Task: estimate the r²SCAN result for Y2Zr2O5S2 (I4/mmm).
Answer: mean Bader charge (Y) 2.15 e, mean Bader charge (Zr) 2.64 e, mean Bader charge (O) -1.37 e and mean Bader charge (S) -1.35 e

Q: What does r²SCAN give for BaPdAg (P-6m2)?
A: The mean Bader charge (Ba) is 1.30 e, the mean Bader charge (Pd) is -0.82 e and the mean Bader charge (Ag) is -0.48 e.

Task: estimate the r²SCAN result for Li2AuSn (F-43m).
Answer: mean Bader charge (Li) 0.86 e, mean Bader charge (Au) -1.47 e and mean Bader charge (Sn) -0.25 e

Task: estimate the r²SCAN result for Rb2Ga2O(BO3)2 (P21/c).
Answer: mean Bader charge (Rb) 0.88 e, mean Bader charge (Ga) 1.97 e, mean Bader charge (B) 2.41 e and mean Bader charge (O) -1.50 e

Q: What does r²SCAN+rVV10 give for RbNa2Sn2Cl7 (Imm2)?
A: The mean Bader charge (Rb) is 0.91 e, the mean Bader charge (Na) is 0.89 e, the mean Bader charge (Sn) is 1.31 e and the mean Bader charge (Cl) is -0.76 e.

Q: What does r²SCAN+rVV10 give for HgPdCl6 (P-31c)?
A: The mean Bader charge (Hg) is 0.95 e, the mean Bader charge (Pd) is 1.04 e and the mean Bader charge (Cl) is -0.33 e.

Task: estimate the r²SCAN result for CaLa2In (P4/mmm).
Answer: mean Bader charge (Ca) 1.13 e, mean Bader charge (La) 0.47 e and mean Bader charge (In) -2.08 e

Q: What does r²SCAN give for Sc8Ge3SeS4 (R-3m)?
A: The mean Bader charge (Sc) is 1.64 e, the mean Bader charge (Ge) is -1.85 e, the mean Bader charge (Se) is -1.45 e and the mean Bader charge (S) is -1.52 e.